First-principles data

Formula & Space group & Method & Result \\
\hline
Sc6Fe2Sn & #71 & DFT (r2SCAN) & T_Curie 371 K; TMF 718 K; Weiss temperature 696 K; magnon bandwidth 328 meV \\
CaFe3Ti4O12 & #204 & r²SCAN+U & T_Curie 4.3 K; TMF 6.0 K; Weiss temperature 6.0 K; magnon bandwidth 1.8 meV; magnon stiffness constant D 2.6 meV Å²; exchange stiffness A 0.06 pJ/m \\
Sc12MgCo6 & #204 & DFT (r2SCAN) & T_Curie 186 K; TMF 265 K; Weiss temperature 265 K \\
V(SO4)2 & P1 & r²SCAN+U & T_Curie 11 K; TMF 22 K; Weiss temperature 20 K; magnon bandwidth 22 meV; magnon stiffness constant D 35 meV Å²; exchange stiffness A 0.10 pJ/m \\